Simulation summary

r²SCAN shifted to the HSE06 gap run on BaSnN2 [I-42d] finished: long-wavelength index of refraction = 2.43, ε_∞ = 5.89, 589 nm refractive index = 2.59, birefringence Δn at long wavelengths = 0.152, optical birefringence at 589 nm = 0.130, threshold energy for direct absorption of 1 per micrometer = 2.56 eV
r²SCAN + SOC run on trigonal AlSiSe3 [P-31m], holes in the valence band finished: maximum power factor per unit relaxation time (PF/τ) at 300 K = 24 ×10¹⁰ W/(m K² s), maximum power factor per unit relaxation time (PF/τ) at 600 K = 38 ×10¹⁰ W/(m K² s), maximum power factor per unit relaxation time (PF/τ) at 900 K = 46 ×10¹⁰ W/(m K² s)
r²SCAN+rVV10 run on Ga(010) coating on HfSiO4(101) (remark: this method failed a lab check: a work of adhesion's change between two substrates) finished: ideal work of separation = 1.19 J m⁻², min(W_sep, 2γ_metal) = 1.19 J m⁻², equilibrium contact angle = 96 deg
r²SCAN with HSE06 band edges run on CuPt-ordered InGaP2, phosphorus on the gallium site, growth conditions giving the lowest defect formation energy finished: charge-state +2 formation energy (E_F at the VB maximum) = 0.50 eV, charge-state +1 formation energy (E_F at the VB maximum) = 1.05 eV, charge-state 0 formation energy (E_F at the VB maximum) = 1.89 eV, charge-state -1 formation energy (E_F at the VB maximum) = 3.56 eV, charge-state -2 formation energy (E_F at the VB maximum) = 5.37 eV